Ca4TbO(BO3)3 in Cm was studied in r2SCAN meta-GGA, where its specific heat at constant volume at 298 K equals 0.603 J/(g K).

Within r2SCAN meta-GGA, TiMnIrSi in F-43m is found to have a specific heat at constant volume at 298 K of 0.271 J/(g K).

monoclinic LiSrSbS₃ in P2₁/c was studied in r2SCAN meta-GGA, where its specific heat at constant volume at 298 K equals 0.444 J/(g K).

orthorhombic rubidium dysprosium sulfate (RbDy(SO₄)₂) in Pnna was studied in r2SCAN meta-GGA, where its specific heat at constant volume at 298 K equals 0.451 J/(g K).

Within r2SCAN meta-GGA, hexagonal AgCuSc₂O₄ (silver copper scandium oxide) in P-6m2 is found to have a specific heat at constant volume at 298 K of 0.486 J/(g K).

Within r2SCAN meta-GGA, monoclinic lithium azide (LiN₃) in C2/m is found to have a specific heat at constant volume at 298 K of 1.39 J/(g K).

Within r2SCAN+U, rhombohedral NaNiAsO₄ in R-3 is found to have a specific heat at constant volume at 298 K of 0.601 J/(g K).

Within r2SCAN meta-GGA, triclinic Sr₂WN₃ (strontium tungsten nitride) in P-1 is found to have a specific heat at constant volume at 298 K of 0.302 J/(g K).